Computed values

Compound & Symmetry & Method & Result \\
\hline
La3Rh2PtSn3 & P-62m & r2SCAN & shear modulus 40.8 GPa; elastic modulus (E) 108 GPa; Poisson's ratio σ 0.32; crystal density 9.31 g/cm3; hydrostatic bulk modulus 101 GPa; universal anisotropic index 0.08 \\
MnIr6Al5 & Cmmm & r2SCAN & shear modulus 133 GPa; elastic modulus (E) 338 GPa; Poisson's ratio σ 0.27; crystal density 13.7 g/cm3; hydrostatic bulk modulus 246 GPa; universal anisotropic index 0.07 \\
Hf4InGaC2 & P-6m2 & r2SCAN & shear modulus 105 GPa; elastic modulus (E) 253 GPa \\
full-Heusler HfMnRh2 & - & r2SCAN & shear modulus 75.3 GPa; elastic modulus (E) 199 GPa; Poisson's ratio σ 0.32; crystal density 11.7 g/cm3; hydrostatic bulk modulus 188 GPa; universal anisotropic index 0.42 \\
La2SiP & Cmcm & LDA & shear modulus 40 GPa; elastic modulus (E) 102 GPa \\
Sn5TeSe4 & C2/m & r2SCAN+rVV10 & shear modulus 31.5 GPa; elastic modulus (E) 78.8 GPa; Poisson's ratio σ 0.25; crystal density 6.21 g/cm3; hydrostatic bulk modulus 52.6 GPa; universal anisotropic index 2.2 \\
SbF3 & Ama2 & r2SCAN & shear modulus 8 GPa; elastic modulus (E) 22 GPa \\
SrMn2As2 & I4/mmm & r2SCAN & shear modulus 22.1 GPa; elastic modulus (E) 58.0 GPa; Poisson's ratio σ 0.31; crystal density 5.28 g/cm3; hydrostatic bulk modulus 50.8 GPa; universal anisotropic index 2.2 \\